Simulation summary

Calculations on MoFeP (P21/m, No. 11) with r²SCAN yield a N(E_F) of 0.53 per eV per atom.

With r²SCAN, we obtain for SrCoGa3 (P63/mmc, No. 194) a N(E_F) of 0.23 per eV per atom.

With r²SCAN, we obtain for Cu11Ga9 (C2/m, No. 12) a N(E_F) of 0.23 per eV per atom.

With r²SCAN, we obtain for Fe2B3 (P63/mmc) a N(E_F) of 0.26 per eV per atom.

With r2SCAN+rVV10, we obtain for Rh3Bi12Cl2 (Fddd, No. 70) a N(E_F) of 0.084 per eV per atom.

With r²SCAN, we obtain for Ce2Zn3Ge6 (Cmcm, No. 63) a N(E_F) of 0.31 per eV per atom.

With r²SCAN, we obtain for SrCePd2Sn4 (Amm2, No. 38) a N(E_F) of 0.38 per eV per atom.

Calculations on HfVTe4 (P2/m) with r2SCAN+rVV10 yield a N(E_F) of 0.34 per eV per atom.